{"formula": "Ti4AlC3", "sg": "P63/mmc", "xc": "LDA", "volume of the conventional unit cell [Å³]": 184.5, "number of atoms in the cell": 16, "volume per atom [Å³]": 11.53}